{"compound": "tetragonal Ca1 Cu2 Sn2", "space_group": "I4/mmm", "method": "DFT (LDA)", "remark": "doubtful: it includes the strain energy of another functional's geometry", "E_f [eV/atom]": -0.3}
{"compound": "Zr3Cu9Al2", "space_group": "Immm", "method": "DFT-r2SCAN", "E_f [eV/atom]": -0.2}
{"compound": "cubic H6 Na2 Pd1", "space_group": "Fm-3m", "method": "DFT-r2SCAN", "E_f [eV/atom]": -0.2}
{"compound": "trigonal C1 N1 Nb1 Ta1", "space_group": "P31m", "method": "DFT-HSE06", "remark": "doubtful: it includes the strain energy of another functional's geometry", "E_f [eV/atom]": -0.8}
{"compound": "orthorhombic Au2 V1", "space_group": "Cmcm", "method": "r2SCAN+D3", "E_f [eV/atom]": -0.2}
{"compound": "tetragonal Au2 Mo1 Ti5", "space_group": "P-4m2", "method": "r2SCAN+D3(BJ)-ATM", "E_f [eV/atom]": -0.4}
{"compound": "monoclinic cesium chlorochromate (CsCrO3Cl)", "space_group": "P21/c", "method": "DFT-r2SCAN", "E_f [eV/atom]": -1.9}
{"compound": "tetragonal Al4 Fe5 Si1", "space_group": "P4/mmm", "method": "DFT-PBEsol", "E_f [eV/atom]": -0.4}
{"compound": "C13H14F3NO3", "space_group": "P21", "method": "r2SCAN+rVV10", "E_f [eV/atom]": -0.5}
{"compound": "trigonal Hf1 Mo1 S6 Ta1", "space_group": "P3m1", "method": "DFT (LDA)", "remark": "doubtful: it includes the strain energy of another functional's geometry", "E_f [eV/atom]": -1.2}
{"compound": "tetragonal As1 Ga1 La1 Ni1 Rh1", "space_group": "P4/nmm", "method": "DFT-r2SCAN", "E_f [eV/atom]": -0.9}
{"compound": "MgPb2SnTe4", "space_group": "P2/m", "method": "optB88-vdW", "remark": "doubtful: it includes the strain energy of another functional's geometry", "E_f [eV/atom]": -0.5}
{"compound": "orthorhombic Mg1 O6 Pt3", "space_group": "Cmmm", "method": "DFT-r2SCAN", "E_f [eV/atom]": -1.1}
{"compound": "trigonal Cl14 Mn3 Rb6", "space_group": "P3", "method": "r2SCAN+U", "E_f [eV/atom]": -1.8}
{"compound": "quaternary Heusler MnCoRhSn", "space_group": "F-43m", "method": "DFT-r2SCAN", "E_f [eV/atom]": -0.4}
{"compound": "hexagonal ordered TiP0.5Sb0.5", "space_group": "P63/mmc", "method": "RPA@r2SCAN", "E_f [eV/atom]": -1.0}